DFT results

| crystal | symmetry | theory | result | expt. |
|---|---|---|---|---|
| CeRh3 | Pm-3m | r2SCAN meta-GGA | electron phonon coupling lambda 0.32; three lowest branches share of lambda 34 %; superconducting temperature 0.00 K; superconducting temperature anisotropic 0.12 K; Sommerfeld coefficient with phonon enhancement 9.8 mJ/(K² mol of formula units); states of both spins at Fermi level 0.78 per eV per atom | Sommerfeld coefficient = 14 mJ/(mol K²) (AuCu3 type) |
| Ni4Sn3Sb | Pmm2 | r2SCAN meta-GGA | energy above hull 0.0 meV/atom; cohesive energy 4.10 eV/atom; states at Fermi level 0.45 per eV per atom; unenhanced Sommerfeld coefficient 8.56 mJ/(mol K²); density 8.71 g/cm³; formation energy with spin-orbit coupling -0.232 eV/atom | - |
| BiGaO4 | Cmmm | r2SCAN meta-GGA | energy above hull 80 meV/atom; cohesive energy 4.10 eV/atom; states at Fermi level 0.008 per eV per atom; unenhanced Sommerfeld coefficient 0.114 mJ/(mol K²); density 8.07 g/cm³; formation energy with spin-orbit coupling -1.271 eV/atom | - |
| BaNi2Ge2 | Pnma | r2SCAN meta-GGA | energy above hull 0.0 meV/atom; cohesive energy 4.35 eV/atom; states at Fermi level 0.34 per eV per atom; unenhanced Sommerfeld coefficient 3.95 mJ/(mol K²); density 6.48 g/cm³ | - |